DFT results

delta-Gd₆UO₁₂; N12 (remark: other calculations of this phase find no net moment); total magnetic moment per formula unit 42.00 Bohr magnetons
KNa2NpCl6 (R3); r2SCAN+rVV10; magnetic moment 4.0 μB/formula unit
orthorhombic Ti₂NbVS₈ (Pmmm, #47); LDA; total spin moment 0.00 μB per formula unit
cubic As₂S₉ (I2₁3, #199); rev-vdW-DF2; total magnetic moment per formula unit 0.00 μB
tetragonal LiVF₄ (I4₁md, #109); PBEsol; magnetic moment 2.00 μB/formula unit
LiFeP2O7 (C2); r2SCAN+U; net magnetic moment 0.00 μB per formula unit
tetragonal La₄Fe₃O₁₀ (I4/mmm, #139); PBEsol (remark: doubtful; another spin order may be lower); net magnetic moment 8.32 μB per formula unit
rhombohedral RbK₃TiS₄ (R3m, #160); HSE06; magnetic moment per formula unit 0.00 μB
trigonal Cr₂N (P-31m, #162); BEEF-vdW (remark: in its own antiferromagnetic order); net magnetic moment 0.00 μB per formula unit
tetragonal YRuAsO (P4/nmm, #129); PBEsol; total spin moment 0.00 μB/formula unit
hexagonal TiCo₅ (P-62m, #189); r2SCAN (remark: doubtful; another spin order may be lower); magnetic moment 6.17 μB per formula unit
hexagonal BiMg₂Se₃F (P-6m2, #187); r2SCAN+rVV10; magnetic moment 0.00 μB per formula unit
orthorhombic Mg₃MoN₄ (Pmn2₁, #31); r2SCAN; total magnetic moment 0.00 μB per formula unit
ZrVN2 (Imm2); r2SCAN (remark: another spin order may be lower); total magnetic moment per formula unit 0.99 Bohr magnetons
tetragonal YNbGe (P4/nmm, #129); r2SCAN; magnetic moment 0.70 μB/formula unit
tetragonal VNi₁₂Ge₃ (P4/mmm, #123); r2SCAN+rVV10; magnetic moment 0.00 μB/formula unit
trigonal Fe₉NbO₁₆ (P3m1, #156); r2SCANh; total magnetic moment per formula unit 15.00 μB
tetragonal Ca₂MgTl₃ (P4/mmm, #123); PBE; net magnetic moment 0.00 μB per formula unit
CrWN2 (R-3m); LDA (remark: not the ground state); magnetic moment 2.53 μB per formula unit
trigonal KNaNb₂O₄ (P-3m1, #164); r2SCAN+rVV10; magnetic moment 0.00 μB/formula unit
tetragonal LiCu₂AlP₂ (P-4m2, #115); r2SCAN; net magnetic moment 0.00 μB per formula unit
rhombohedral Ti₄PbC₃ (R-3m, #166); r2SCAN; magnetic moment 0.00 μB/formula unit
trigonal HfV₂S₄Se₂ (P-3m1, #164); rVV10 (remark: another spin order may be lower); M_tot 2.07 μB per formula unit
MnFe6In4AlO18 (P1); r2SCAN+U+rVV10; total magnetic moment per formula unit 0.00 Bohr magnetons
monoclinic Sc₂CrF₈ (C2/m, #12); HSE06; total spin moment 4.00 μB per formula unit
Zr5CSb3 (P63/mcm); r2SCAN; M_tot 0.00 μB per formula unit
monoclinic Sc₂GeTe₄ (C2/m, #12); HSEsol; total magnetic moment per formula unit 0.00 μB
Heusler Co₂MnSi; PBE; total magnetic moment per formula unit 5.0 μB
hexagonal Ca₂BeSi₃ (P6/mmm, #191); r2SCAN; total spin moment 0.00 μB/formula unit
MnNiP (P-62m); PBEsol (remark: other calculations of this phase find no net moment); total spin moment per formula unit 2.22 μB
rhombohedral Na₂MnSnBr₆ (R3, #146); PBEsol+SOC (remark: another spin order may be lower); magnetic moment 5.00 μB per formula unit
tetragonal Pu₃Sn (P4mm, #99); rev-vdW-DF2; net magnetic moment 0.00 μB/formula unit